First-principles data

Crystal	Space group	Case	Functional	Result
Sc2Se2Te	#71	-	r2SCAN meta-GGA	mean electron mass 0.60 electron masses
scheelite HfGeO4	-	iron on the hafnium site	r2SCAN with HSE06 band edges	unpaired electrons (charge -4) 4